Calculated properties

LiPaO3 [Pnma] was studied in HSE06, where its calculated E_gap equals 4.4 eV.